1. Zn2SiO4 (space group R-3): revTPSS unit-cell volume (hexagonal axes) 1596 Å³, number of atoms in the cell 126
2. rhombohedral intermetallic BaMgAu2 (space group R-3m): DFT-r2SCAN conventional cell volume (hexagonal axes) 323.5 Å³, number of formula units Z 3, volume per atom 26.96 Å³
3. monoclinic POF (space group P21): HSE06+D3 unit cell volume (6 atoms) 100.7 Å³
4. tetragonal Mn3As (manganese arsenide) (space group I-4): DFT-r2SCAN cell volume V 486.1 Å³, number of formula units Z 8